First-principles data

We ran r²SCAN+U on manganese dihydrogen diphosphate [C2/c, monoclinic] and found that its electron density of states mass is 0.50 m_e, its effective density of conduction states at 300 K is 8.9e+18 per cm³, its distance to the next conduction band of its spin is 0.58 eV, its hole mass is 6.8 m_e, its hole density of states mass is 16 m_e and its effective density of valence states at 300 K is 1.5e+21 per cm³.
When NaScPuCl6 [P-31c, trigonal] is calculated with r²SCAN+rVV10, the electron density of states mass is 10 m_e, the effective density of conduction states at 300 K is 8.1e+20 per cm³, the distance to the next conduction band of its spin is 0.00 eV, the distance to the conduction bottom of the other spin is 0.37 eV, the hole density of states mass is 13 m_e and the effective density of valence states at 300 K is 1.2e+21 per cm³.
When C22H24Cl4Cu2N6S2 [P-1, triclinic] is calculated with r²SCAN+rVV10, the electron density of states mass is 21 m_e, the effective density of conduction states at 300 K is 2.3e+21 per cm³, the distance to the next conduction band of its spin is 0.75 eV, the hole density of states mass is 13 m_e, the effective density of valence states at 300 K is 1.2e+21 per cm³ and the distance to the next valence band of its spin is 0.07 eV.
We ran r²SCAN+U+rVV10 on TlVHCl6 [P1, triclinic] and found that its electron density of states mass is 7.3 m_e, its effective density of conduction states at 300 K is 4.9e+20 per cm³, its distance to the next conduction band of its spin is 0.44 eV, its distance to the conduction bottom of the other spin is 0.77 eV, its hole mass is 3.2 m_e and its hole density of states mass is 2.5 m_e.
We ran r²SCAN+rVV10 on C16H12O2S [P-1, triclinic] and found that its electron density of states mass is 4.8 m_e, its effective density of conduction states at 300 K is 2.6e+20 per cm³, its distance to the next conduction band is 0.23 eV, its hole mass is 9.0 m_e, its hole density of states mass is 9.4 m_e and its effective density of valence states at 300 K is 7.3e+20 per cm³.
When NaCa2GaF8 [Cmmm, orthorhombic] is calculated with DFT (r2SCAN), the electron density of states mass is 0.60 m_e, the effective density of conduction states at 300 K is 1.2e+19 per cm³, the distance to the next conduction band is 2.22 eV, the hole mass is 15 m_e, the hole density of states mass is 22 m_e and the effective density of valence states at 300 K is 2.6e+21 per cm³.
When Tl3NpF7 [Cm, monoclinic] is calculated with DFT (r2SCAN), the electron density of states mass is 36 m_e, the effective density of conduction states at 300 K is 5.4e+21 per cm³, the distance to the next conduction band of its spin is 0.00 eV, the hole density of states mass is 28 m_e, the effective density of valence states at 300 K is 3.6e+21 per cm³ and the distance to the next valence band of its spin is 0.00 eV.
We ran r²SCAN+U on Ba2Ac2Mn4O11 [Cmmm] and found that its electron density of states mass is 1.4 m_e, its effective density of conduction states at 300 K is 4.2e+19 per cm³, its distance to the next conduction band of its spin is 0.24 eV, its hole mass is 0.79 m_e, its hole density of states mass is 4.9 m_e and its effective density of valence states at 300 K is 2.7e+20 per cm³.
We ran r²SCAN+U on ErCrO3 [Pnma] and found that its electron density of states mass is 4.0 m_e, its effective density of conduction states at 300 K is 2e+20 per cm³, its distance to the next conduction band of its spin is 0.00 eV, its hole mass is 3.8 m_e, its hole density of states mass is 8.3 m_e and its effective density of valence states at 300 K is 6e+20 per cm³.
When NaC4N3 [P-1] is calculated with DFT (r2SCAN), the electron density of states mass is 9.2 m_e, the effective density of conduction states at 300 K is 7e+20 per cm³, the distance to the next conduction band is 0.01 eV, the hole mass is 7.6 m_e, the hole density of states mass is 6.8 m_e and the effective density of valence states at 300 K is 4.4e+20 per cm³.
We ran r²SCAN+rVV10 on KCe2Ag3S6 [C2/m, monoclinic] and found that its electron density of states mass is 33 m_e, its effective density of conduction states at 300 K is 4.8e+21 per cm³, its distance to the next conduction band is 0.00 eV, its hole mass is 1.7 m_e, its hole density of states mass is 1.7 m_e and its effective density of valence states at 300 K is 5.5e+19 per cm³.
When CeAcTaN4 [Cmcm] is calculated with DFT (r2SCAN), the electron density of states mass is 4.0 m_e, the effective density of conduction states at 300 K is 2e+20 per cm³, the distance to the next conduction band is 0.03 eV, the hole mass is 0.43 m_e, the hole density of states mass is 1.1 m_e and the effective density of valence states at 300 K is 3.1e+19 per cm³.